Simulation summary

compound; symmetry; case; theory; remark; result; experimental value
SrNiSn; C2/m; -; r2SCAN; -; "plasma frequency 3.22 eV; rms Fermi velocity 4.00 ×10⁵ m/s; resistivity times mean free path 21.1 ×10⁻¹⁶ Ω m²; lowest plasma frequency 2.10 eV; highest plasma frequency 3.92 eV; resistivity times mean free path along best axis 14.1 ×10⁻¹⁶ Ω m²"; -
Ta2O5; No. 12; CB electrons; r²SCAN+SOC; -; "highest power factor over relaxation time (300 K) 11 ×10¹⁰ W/(m K² s); highest power factor over relaxation time (600 K) 35 ×10¹⁰ W/(m K² s); highest power factor over relaxation time (900 K) 60 ×10¹⁰ W/(m K² s)"; -
Fe7P4; No. 187; -; r2SCAN; -; "mean Bader charge (Fe) 0.45 e; mean Bader charge (P) -0.79 e"; -
CrB-type ScSi; -; -; r2SCAN; -; "mean Bader charge (Sc) 1.47 e; mean Bader charge (Si) -1.47 e"; -
Pd17La7P12; No. 12; -; r2SCAN; metallic, and in good metals electrons carry most of the heat; "bulk over shear modulus 2.69; longitudinal sound speed 4.93 km/s; transverse sound speed 2.46 km/s; mean sound speed 2.76 km/s; Debye temperature 314 K; minimum lattice thermal conductivity 0.80 W/(m K)"; -
Au3Cs2H6; No. 12; -; r2SCAN; -; "mean Bader charge (Cs) 0.82 e; mean Bader charge (Au) -0.17 e; mean Bader charge (H) -0.19 e"; -
wurtz-stannite Cu2CdSiSe4 (010) covered by hexagonal Hf (10-10), coincidence cell 4; -; -; r²SCAN+rVV10; -; "shortest distance across 2.49 Å; interface dipole -0.705 eV"; -
BeAs2; No. 15; CB electrons; HSE06+SOC; -; "Seebeck coefficient at 900 K (doping 1e+18 per cm³) -578 μV/K; Seebeck coefficient at 900 K (doping 1e+19 per cm³) -470 μV/K; Seebeck coefficient at 900 K (doping 1e+20 per cm³) -278 μV/K; Seebeck coefficient at 900 K (doping 1e+21 per cm³) -109 μV/K"; -
kesterite Cu2ZnGeTe4 (001) covered by tetragonal PdSe (001); -; -; r²SCAN+rVV10; -; "work of separation 0.969 J/m²; shortest distance across 2.42 Å"; -
ZnH2SBr2; No. 36; -; r²SCAN+rVV10; -; electron effective mass 0.61 m_e; -
Ti5TaN6; C2/m; -; PBEsol; -; volume 9.5 Å³/atom; -
Al2MgO4; No. 74; -; r2SCAN; -; "shear modulus 131 GPa; Young's modulus 325 GPa"; Al2MgO4 (spinel, Fd-3m): shear modulus 108 GPa (single crystal, 298 K, Hill average from single-crystal elastic constants), Young's modulus 260 GPa (typical, dense ceramic)
C17H15PO4; No. 1; -; r²SCAN+D3(BJ); -; formation energy -0.27 eV/atom; -
a-Al26.4Si11.3O62.3; -; -; r²SCAN+rVV10; a learned potential made the glass; "Cahill-Pohl minimum thermal conductivity at 300 K 1.3 W/(m K); Cahill-Pohl minimum thermal conductivity at high temperature 1.6 W/(m K); longitudinal speed of sound 7.08 km/s; transverse speed of sound 3.99 km/s"; -
a-Hf2Si2N2O5; -; Si-site Pt (PtSi), averaged over sites; HSE06; "this method missed its lab check in oxides; a learned potential made the glass"; "vertical level above valence band (charge -1 to -2) 3.16 eV; vertical level below conduction band (charge -1 to -2) 1.23 eV; vertical level above valence band (charge -2 to -1) 1.22 eV; vertical level below conduction band (charge -2 to -1) 3.17 eV; vertical level above valence band (charge -3 to -2) 1.64 eV; vertical level below conduction band (charge -3 to -2) 2.75 eV"; -
SiO2 (001) [P4_12_12] covered by cubic CoSi (100); -; -; r²SCAN+rVV10 with HSE06 band edges; this method failed a lab check: a barrier's change between two metals on one substrate; "electron barrier 3.64 eV; hole barrier 3.91 eV"; -
CdMg5O6; No. 123; -; HSE06; -; calculated band gap 2.99 eV; -
Al2Si2O9H4; No. 9; -; r²SCAN+rVV10; -; "hole mass (along a) 3.8 m_e; hole mass (along b) 4.2 m_e"; -
ThO2; No. 62; -; r²SCAN+SOC; -; "valence split off energy 0.34 eV; valence spin splitting 0.00 meV; valence spin splitting coefficient α 0.00 eV Å; conduction spin splitting 0.00 meV; conduction spin splitting coefficient α 0.00 eV Å"; -
PbYCuTe3; Cmcm; -; r²SCAN+rVV10; -; "electrons per atom (filled shells, Pb 6s) 2.0; band centre from the valence band top (filled shells, Pb 6s) -8.12 eV; electrons per atom (filled shells, Pb 6p) 1.6; electrons per atom (filled shells, Y 4d) 2.0; electrons per atom (filled shells, Cu 3d) 9.8; band centre from the valence band top (filled shells, Cu 3d) -2.25 eV"; -
Bi2VZr6; No. 189; -; r2SCAN; -; "quadrupole coupling size (Bi) 44.7 MHz; highest NQR line (Bi) 7.31 MHz"; -
Mn5VP6O24; No. 1; -; HSE06; -; calculated band gap 2.10 eV; -
ErSmTl2S4; No. 10; -; r²SCAN+rVV10; 4f levels left out; "energy above hull 4 meV/atom; density 6.82 g/cm³; formation energy with spin-orbit coupling -1.684 eV/atom"; -
Mg5ScY6; No. 71; -; r2SCAN; -; "shear modulus 22.3 GPa; Young's modulus 57.2 GPa; Poisson ratio 0.28; density 3.45 g/cm³; hydrostatic bulk modulus 43.4 GPa; universal anisotropy index 3.2"; -